* C10H7N3O5Zn (space group Cc, no. 9): r²SCAN + spin-orbit coupling band gap E_g including spin-orbit coupling (r2SCAN) 3.70 eV
* Ta2MoSeS5 (space group Cm, no. 8): r²SCAN+rVV10 n(Ta 5d) per atom summed over filled states 3.8, n(Mo 4d) per atom summed over filled states 5.1, normalized first moment of the occupied Mo 4d projected density of states about E_F -2.91 eV, n(Se 4p) per atom summed over filled states 4.3, normalized first moment of the occupied Se 4p projected density of states about E_F -2.78 eV, n(S 3p) per atom summed over filled states 4.4